{"formula": "lanthanum titanium tantalum oxide (LaTiTaO6)", "sg": "C2", "case": "conduction electrons", "xc": "HSE06+SOC", "remark": "The electrons are so heavy that they may hop rather than move in bands, which the calculation assumes", "S (300 K, doping 1e+18 cm⁻³) [μV/K]": -725, "S (300 K, doping 1e+19 cm⁻³) [μV/K]": -527, "S (300 K, doping 1e+20 cm⁻³) [μV/K]": -330, "S (300 K, doping 1e+21 cm⁻³) [μV/K]": -142}
{"formula": "Pr2O2Te", "sg": "I4/mmm", "case": "conduction electrons", "xc": "HSE06", "S (300 K, doping 1e+18 cm⁻³) [μV/K]": -718, "S (300 K, doping 1e+19 cm⁻³) [μV/K]": -520, "S (300 K, doping 1e+20 cm⁻³) [μV/K]": -320, "S (300 K, doping 1e+21 cm⁻³) [μV/K]": -111}
{"formula": "AuSeO3", "sg": "P-1", "case": "conduction electrons", "xc": "r²SCAN+SOC", "remark": "The undoped crystal's own electrons and holes change the coefficient by 10 μV/K or more up to 10¹⁸ per cm³ at 900 K, and the second set's often at heavier doping and lower temperature too. Those values hang on the gap, and on giving electrons and holes the same relaxation time. r2SCAN usually makes a gap too narrow. HSE06 gives these bands a gap of 2.17 eV", "S (300 K, doping 1e+18 cm⁻³) [μV/K]": -664, "S (300 K, doping 1e+19 cm⁻³) [μV/K]": -467, "S (300 K, doping 1e+20 cm⁻³) [μV/K]": -276, "S (300 K, doping 1e+21 cm⁻³) [μV/K]": -125}
{"formula": "Ag2GeSiTe4", "sg": "Fmm2", "case": "conduction electrons", "xc": "r²SCAN+SOC", "remark": "The undoped crystal's own electrons and holes change the coefficient by 10 μV/K or more up to 10¹⁸ per cm³ at 300 K, up to 10¹⁹ at 600 K and up to 10¹⁹ at 900 K, and the second set's often at heavier doping and lower temperature too. Those values hang on the gap, and on giving electrons and holes the same relaxation time. r2SCAN usually makes a gap too narrow. HSE06 gives these bands a gap of 0.41 eV", "S (300 K, doping 1e+18 cm⁻³) [μV/K]": -167, "S (300 K, doping 1e+19 cm⁻³) [μV/K]": -139, "S (300 K, doping 1e+20 cm⁻³) [μV/K]": -45}
{"formula": "Zn4(P2S6)3", "sg": "C2/m", "case": "conduction electrons", "xc": "HSE06+SOC", "S (300 K, doping 1e+18 cm⁻³) [μV/K]": -624, "S (300 K, doping 1e+19 cm⁻³) [μV/K]": -425, "S (300 K, doping 1e+20 cm⁻³) [μV/K]": -227, "S (300 K, doping 1e+21 cm⁻³) [μV/K]": -36}
{"formula": "monoclinic LaS2", "case": "p-type carriers", "xc": "HSE06+SOC", "S (300 K, doping 1e+18 cm⁻³) [μV/K]": 584, "S (300 K, doping 1e+19 cm⁻³) [μV/K]": 387, "S (300 K, doping 1e+20 cm⁻³) [μV/K]": 196, "S (300 K, doping 1e+21 cm⁻³) [μV/K]": 39}
{"formula": "lanthanum tantalum sulfide (LaTaS4)", "sg": "I4_1/amd", "case": "conduction electrons", "xc": "r²SCAN+SOC", "S (300 K, doping 1e+18 cm⁻³) [μV/K]": -460, "S (300 K, doping 1e+19 cm⁻³) [μV/K]": -266, "S (300 K, doping 1e+20 cm⁻³) [μV/K]": -102, "S (300 K, doping 1e+21 cm⁻³) [μV/K]": -23}
{"formula": "Bi6TiO8(PO4)2", "sg": "C2", "case": "conduction electrons", "xc": "r²SCAN+SOC", "S (300 K, doping 1e+18 cm⁻³) [μV/K]": -690, "S (300 K, doping 1e+19 cm⁻³) [μV/K]": -492, "S (300 K, doping 1e+20 cm⁻³) [μV/K]": -293, "S (300 K, doping 1e+21 cm⁻³) [μV/K]": -96}
{"formula": "Ba2PtZrO6", "sg": "Fm-3m", "case": "electrons", "xc": "HSE06+SOC", "S (300 K, doping 1e+18 cm⁻³) [μV/K]": -628, "S (300 K, doping 1e+19 cm⁻³) [μV/K]": -429, "S (300 K, doping 1e+20 cm⁻³) [μV/K]": -233, "S (300 K, doping 1e+21 cm⁻³) [μV/K]": -56}
{"formula": "ScSiTe3", "sg": "P-31m", "case": "conduction electrons", "xc": "HSE06+SOC", "S (300 K, doping 1e+18 cm⁻³) [μV/K]": -531, "S (300 K, doping 1e+19 cm⁻³) [μV/K]": -335, "S (300 K, doping 1e+20 cm⁻³) [μV/K]": -159, "S (300 K, doping 1e+21 cm⁻³) [μV/K]": -44}
{"formula": "KBa4Sb3O", "sg": "I4/mcm", "case": "p-type carriers", "xc": "r²SCAN+SOC", "remark": "The undoped crystal's own electrons and holes change the coefficient by 10 μV/K or more up to 10¹⁸ per cm³ at 900 K, and the second set's often at heavier doping and lower temperature too. Those values hang on the gap, and on giving electrons and holes the same relaxation time. r2SCAN usually makes a gap too narrow. HSE06 gives these bands a gap of 1.59 eV", "S (300 K, doping 1e+18 cm⁻³) [μV/K]": 710, "S (300 K, doping 1e+19 cm⁻³) [μV/K]": 512, "S (300 K, doping 1e+20 cm⁻³) [μV/K]": 314, "S (300 K, doping 1e+21 cm⁻³) [μV/K]": 113}
{"formula": "Y4N2Se2S", "sg": "C2/m", "case": "p-type carriers", "xc": "r²SCAN+SOC", "S (300 K, doping 1e+18 cm⁻³) [μV/K]": 527, "S (300 K, doping 1e+19 cm⁻³) [μV/K]": 331, "S (300 K, doping 1e+20 cm⁻³) [μV/K]": 153, "S (300 K, doping 1e+21 cm⁻³) [μV/K]": 41}